Formula & Space group & Theory & Result \\
\hline
Au2 Cd1 Si1 Te4 & I4̄2m & vdW-DF-C09 & unit-cell volume (Z = 2) 490.3 Å³ \\
Mg2 O12 Pb5 & C2/m & r2SCAN+rVV10 & unit cell volume 534.3 Å³; number of formula units Z 2 \\
WN & P63mc & DFT (PBEsol) & conventional cell volume 46.18 Å³; number of atoms in the cell 4; volume per atom 11.54 Å³ \\
SrHfO3 & Pnma & r2SCAN+rVV10 & conventional cell volume 270.8 Å³; number of atoms in the cell 20 \\
MgTa₂O₆ (magnesium tantalate) & C2/m & r2SCAN meta-GGA & unit cell volume 222.5 Å³; number of formula units Z 2 \\
NiCN2 & Cmcm & DFT (PBEsol) & cell volume (Z = 4) 147.5 Å³; volume per atom 9.217 Å³ \\
In1 Mg1 Ni2 & P6₃/mmc & OFR2 & unit-cell volume (8 atoms) 118.5 Å³ \\
Se4 Sn3 Sr1 & Pm & HSEsol & unit cell volume 216.2 Å³; number of formula units Z 1; volume per atom 27.03 Å³ \\
Cs2BiSbN2 & Cm & HSEsol & volume of the conventional unit cell (12 atoms) 443.5 Å³ \\
Cl2 Se2 Zr1 & C2/m & r2SCAN+rVV10 & unit cell volume 496.8 Å³; number of formula units Z 4 \\
Rb1 Sc1 Te2 & R3m & r2SCAN meta-GGA & unit cell volume (hexagonal axes) 413.0 Å³; number of atoms in the cell 12 \\
Nb2 Se1 & P4/nmm & r2SCAN+D3(BJ)-ATM & unit cell volume 114.5 Å³; number of atoms in the cell 6 \\